[rSCAN] full-Heusler Co2MnSb: cell volume V (Z = 4) = 212.4 Å³
[PBEsol] rock-salt MgSe in Fm-3m: cell volume V (8 atoms) = 161.8 Å³